Formula & Symmetry & Method & Result \\
\hline
SnPbGe$_3$Si$_3$ & No. 6 & PET-OMAD-S (machine-learned potential) & cell volume 197.9 Å³; number of formula units Z 1 \\
TaNb2Pt3Al6 & Cmmm & SOGGA & volume of the unit cell (24 atoms) 365.3 Å³ \\
La$_5$YO$_9$ & No. 8 & GGA-PBEsol & volume of the conventional unit cell (30 atoms) 465.6 Å³; volume per atom 15.52 Å³ \\
Hf$_3$TeCl$_7$ & No. 8 & r²SCAN+rVV10 & unit-cell volume 598.0 Å³; number of formula units Z 2 \\
HfSnPt$_2$S$_8$ & No. 12 & PET-OMat-S (machine-learned potential) & conventional cell volume (Z = 2) 532.7 Å³; volume per atom 22.20 Å³ \\
InGa$_3$Al$_2$P$_2$As$_4$ & No. 1 & r2SCAN meta-GGA & unit cell volume 273.6 Å³; number of formula units Z 1 \\
rubidium triiodoplumbate & No. 62 & MACE-MPA-0 (machine-learned potential) & cell volume V 929.4 Å³; number of formula units Z 4; volume per atom 46.47 Å³ \\
Sc$_3$Zr & No. 123 & PET-OMat-S (machine-learned potential) & volume of the unit cell (4 atoms) 96.54 Å³ \\
FeSi$_4$P$_4$ & No. 1 & r2SCAN meta-GGA & unit-cell volume 143.2 Å³; number of atoms in the cell 9 \\
Bi$_{5}$Sn$_{3}$Tb & P2/m & r²SCAN+rVV10 & cell volume V 1111 Å³; number of atoms in the cell 36 \\
RbAcMo$_2$O$_8$ & No. 82 & r2SCAN meta-GGA & volume of the unit cell (Z = 2) 387.6 Å³; volume per atom 16.15 Å³ \\
CdZnS$_2$ & No. 187 & DFT-LDA & volume of the unit cell 83.68 Å³; number of formula units Z 1 \\